Calculated properties

Crystal, Space group, Functional, Remark, Result
monoclinic AlGaO3, "P21/m, no. 11", MACE-MPA-0+D3(BJ) (machine-learned potential), -, unit cell volume 108.4 Å³; number of formula units Z 2
tetragonal Rh4MgSr2P3, "P-4m2, no. 115", r²SCAN, -, conventional cell volume (10 atoms) 172.9 Å³
cubic SiGe7, "P-43m, no. 215", r²SCAN, -, unit cell volume 179.4 Å³; number of formula units Z 1; volume per atom 22.42 Å³
tetragonal Cu2AuAsS4, "P-42m, no. 111", PET-MAD-S 1.6 (machine-learned potential), -, unit cell volume 155.9 Å³; number of atoms in the cell 8
tetragonal NiTi2H2, "I4/mmm, no. 139", HSE06, doubtful: it relaxed to a cell whose proportions differ from the given one's by over 8%, cell volume V (10 atoms) 95.51 Å³
tetragonal Pd7Co, "I4/mmm, no. 139", r²SCAN, -, volume of the unit cell (16 atoms) 233.6 Å³; volume per atom 14.60 Å³
orthorhombic SiSn, "Pmma, no. 51", SevenNet-l3i5 (machine-learned potential), -, unit cell volume 109.2 Å³; number of formula units Z 2
tetragonal Mo10ScLa, "I4/mmm, no. 139", HSE03, -, cell volume V 404.0 Å³; number of atoms in the cell 24; volume per atom 16.83 Å³
Li3PtPd8, R-3m, HSE06, -, "cell volume (hexagonal axes, 36 atoms) 607.1 Å³; volume per atom 16.86 Å³"
In3GaN2As2, P-4m2, MACE-MPA-0 (machine-learned potential), -, unit cell volume 328.5 Å³; number of formula units Z 2
ZrTaSi2Te2, Imma, rVV10, -, unit cell volume (24 atoms) 540.1 Å³
TlIn3Te6, Pm, r²SCAN, -, volume of the conventional unit cell (Z = 1) 512.2 Å³; volume per atom 51.22 Å³
triclinic Hf3InN5, "P-1, no. 2", r²SCAN, -, unit cell volume (36 atoms) 471.2 Å³
tetragonal Fe2MnP2, "I4/mmm, no. 139", PBE, -, cell volume 123.5 Å³; number of formula units Z 2
orthorhombic WNbCAs, "Pmma, no. 51", PET-MAD-S 1.6 (machine-learned potential), -, volume of the conventional unit cell (8 atoms) 113.4 Å³
Gd(OH)3, Cmc21, r2SCAN+rVV10, -, cell volume 240.8 Å³; number of atoms in the cell 28
trigonal Mo2VPt2Se10, "P-3m1, no. 164", rVV10, -, volume of the conventional unit cell (15 atoms) 330.5 Å³
orthorhombic Ge3Si5, "Amm2, no. 38", r²SCAN, -, cell volume V 335.8 Å³; number of formula units Z 2
monoclinic FeMg3O4, "C2/m, no. 12", r2SCAN+U, -, volume of the conventional unit cell (16 atoms) 153.0 Å³; volume per atom 9.560 Å³
Pb4SnTe5, C2/m, MACE-MPA-0 (machine-learned potential), -, unit cell volume (20 atoms) 697.7 Å³
trigonal Al3N2As, "P3m1, no. 156", PET-MAD-S 1.6 (machine-learned potential), -, volume of the unit cell 81.78 Å³; number of atoms in the cell 6
hexagonal Ni6Ge2Si, "P-6, no. 174", LDA, -, conventional cell volume 98.93 Å³; number of atoms in the cell 9
monoclinic GeSi3C6, "Cm, no. 8", HSEsol, -, volume of the unit cell 190.6 Å³; number of formula units Z 2; volume per atom 9.531 Å³
tetragonal Zn2HgBeS4, "I-42m, no. 121", B3LYP+SOC, -, unit cell volume 324.9 Å³; number of formula units Z 2; volume per atom 20.31 Å³